Computed values

DFT (LDA) gives the (10-10) face of NiAl5 [P-3m1, No. 164] (7.3 Å thick) an electron work function of 4.3 eV. DFT-r2SCAN gives the (1 1 1) face of Ta3W4B2 [Cmmm, No. 65] an electron work function of 4.8 eV. DFT-r2SCAN gives the (1 0 1) face of KRh2As2 [I4/mmm, No. 139] (11.4 Å thick) an electron work function of 4.2 eV. DFT-r2SCAN predicts that the (1 0 1) face of Fe4Ga [I4/m, No. 87] (top layer half a plane of Fe, then Fe and Ga) has an electron work function of 3.9 eV. DFT-r2SCAN predicts that the (0 0 1) face of Fe2NiPd [P4/mmm, No. 123] (top layer 2 Fe, then NiPd) has an electron work function of 4.5 eV. DFT-r2SCAN predicts that the (30-32) face of ScPtIn [P-62m, No. 189] has an electron work function of 4.0 eV. DFT-r2SCAN predicts that the (0 0 1) face of ordered Hf0.5Ti0.5PdCuIn [P-4m2, No. 115] (top layer TiIn, then PdCu) has an electron work function of 4.2 eV. DFT-r2SCAN gives the (10-11) face of YGa2 [P6/mmm, No. 191] an electron work function of 4.1 eV. DFT-r2SCAN gives the (1 2 1) face of Sc3Co4P4 [Immm, No. 71] an electron work function of 4.2 eV. DFT-r2SCAN gives the (1 1 0) face of Ba4Ir3O10 [P2_1/c, No. 14] (top layer Ba, then O, Ba and O) an electron work function of 2.5 eV. vdW-DF-C09 predicts that the (110) surface of CrRh8 [I4/mmm] (11.3 Å film) has an electron work function of 4.9 eV. DFT-r2SCAN gives the (101) surface of ScNi [Cmcm] (no spin) an electron work function of 3.4 eV. DFT-r2SCAN predicts that the (1 1 1) face of ScRhAu2 [P4/mmm, No. 123] (top layer ScRhAu2, then ScRhAu2) has an electron work function of 4.7 eV.